At the r2SCAN+U level, AuCr3O8 [C2/m] shows an average volume per atom of 15.3 Å^3/atom. According to SevenNet-0 (machine-learned potential), TaAlC2 [P4/mmm] has a lowest ω_opt(Γ) (< 0 if imaginary) of 171.1 cm^-1. According to SOGGA, InB3NP3 [Pm] (at 6 GPa) (remark: doubtful) has a real refractive index (589 nm) of 3.501 and an optical extinction coefficient at a wavelength of 589 nm of 2.083. According to r²SCAN, Y3IrAu2 [P4/mmm] has an avg. Bader charge (Y) of 1.72 e, an avg. Bader charge (Ir) of -1.94 e and an avg. Bader charge (Au) of -1.61 e. At the r2SCAN+rVV10 level, C8H10N4O2 [P-1] shows an E_hull of 390 meV atom⁻¹, a cohesion energy of 4.61 eV atom⁻¹ and a D_calc of 1.53 g/cm3. At the r²SCAN level, Y2PdGe6 [Amm2] shows a hyperbolic window width of 0.00 eV and a mean interband ε″ (800–2500 nm) of 44. At the HSEsol level, CoPtPd2 [I-4m2] shows an average volume per atom of 14.2 Å^3/atom. According to r²SCAN, Sc2ZnIn [P4/mmm] has a mean Bader atomic volume of scandium of 12.9 Å³, a mean Bader atomic volume of zinc of 25.3 Å³ and a mean Bader atomic volume of indium of 30.9 Å³. At the r2SCAN+U shifted to the HSE06 gap level, CoInF6 [P-1] shows a n (λ = 589 nm, E at 58° to b) of 1.56, a n (λ = 589 nm, E at 38° to b) of 1.59 and a refractive index at 589 nm at 24° to the c axis of 1.60. According to HSE06 + spin-orbit coupling, the In0.4375Ga0.5625Sb/In0.25Al0.75As0.4375Sb0.5625 interface (substrate: In0.25Al0.75Sb(001)) has a barrier height for electrons going from the first layer to the second layer of 0.420 eV, a barrier height for holes going from the first layer to the second layer of 0.424 eV, a calculated bandgap of the first layer of 0.256 eV and a calculated bandgap of the second layer of 1.10 eV. At the r²SCAN level, HoGa6 [P4/nbm] shows a ħω_p (intraband, unscreened) of 4.68 eV, a smallest principal Drude plasma energy ħω_p of 3.16 eV, an energy of the lowest-lying plasmon of 14.19 eV, a LSPR quality factor −ε′/ε″ (λ = 633 nm) of 0.04, a solar absorptance of an opaque sample of 34 % and a visible light transmission (VLT) through a 10 nm film of 11 %. According to PET-OMat-S (machine-learned potential), GdMnSi [P4/nmm] (ε_biax = +1% in the (100) plane, all other strains zero) has a strain energy per atom of 2.127 meV atom⁻¹ and an average in-plane stress (tensile positive) of 1.737 GPa. According to r2SCAN+rVV10 and r2SCAN, Ca3BiP [Pnma] has a position of the strongest Raman peak of 111 cm^-1, a strongest Raman peak area as % of total spectral area of 44, a Raman efficiency of the strongest peak of 4800 ×10⁻⁹ per cm per sr, a sum of the scattering efficiencies of all Raman lines of 11000 ×10⁻⁹ per cm per sr and an orientationally averaged clamped-ion permittivity of 8.62. According to r2SCAN+U, AcGeMoO6 [P312] has an effective mass of electrons in the (001) plane of 7.1 mₑ and an electron effective mass along the c axis of 5.5 mₑ. At the r2SCAN with HSE06 band edges level, an O substitutional on P in ordered chalcopyrite zinc tin phosphide (remark: further charges may be stable) shows an ε(+/-) − Ev of 0.92 eV and an Ec − ε(+/-) of 0.76 eV. At the r²SCAN level, SrAg2ZnSn [Imm2] shows a resistivity × MFP, worst axis of 22.4 ×10⁻¹⁶ Ω m².